DFT results

Crystal, Symmetry, Case, Method, Remark, Result
MgO3Sn2, Pnma, "O vacancy defect (VO), 4c site (0.09, 0.25, 0.05)", r2SCAN with HSE06 band edges, further charges may be stable, number of unpaired electrons (q = +2) 0.00; number of unpaired electrons (q = +1) 1; number of unpaired electrons (q = 0) 0.00
La3RhC4, C2/m, -, r2SCAN, -, orbital-resolved DOS at EF for La 5d (eV⁻¹ per La atom) 0.35; orbital-resolved DOS at EF for La 4f (eV⁻¹ per La atom) 0.053; orbital-resolved DOS at EF for Rh 4d (eV⁻¹ per Rh atom) 0.10; orbital-resolved DOS at EF for C 2p (eV⁻¹ per C atom) 0.085
Ga2InTi3, P4/mmm, -, rSCAN, doubtful: it includes the strain energy of another functional's geometry, formation energy per atom -0.44 eV/atom
Ba2O8SrV2, R3m, -, r2SCAN + SOC, -, spin-orbit-induced spin splitting in the valence band 0.00 meV; spin-splitting energy ΔE (CB) 0.00 meV